| Crystal | Functional | Remark | N(EF) [per eV per atom] | γ_bare [×10⁻⁴ k_B/K per atom] |
|---|---|---|---|---|
| non-crystalline Ni50B40W10 | DFT-r2SCAN | a learned potential made the glass | 0.46 | 1.3 |